LiLu3Mg2Ga3 [Amm2] | r²SCAN | density: 7.05 g/cm³ | energy above competing phases: -3 meV/atom | cohesive energy: 3.44 eV/atom | states at Fermi level: 0.46 per eV per atom